Calculated properties

Task: estimate the Boltzmann equation in the hybrid HSE06+D3 result for InSbTe2 (R3m, No. 160) (remark: without scattering by electrons).
Answer: max-to-min anisotropy ratio of the phonon thermal conductivity at 300 K from HSE06 BTE calculations 1.04, lowest principal lattice thermal conductivity (LTC) at 300 K from an HSE06 phonon BTE calculation 0.94 W m-1 K-1 and Tr(κ_ph)/3 at 300 K at the HSE06 level 0.955 W m-1 K-1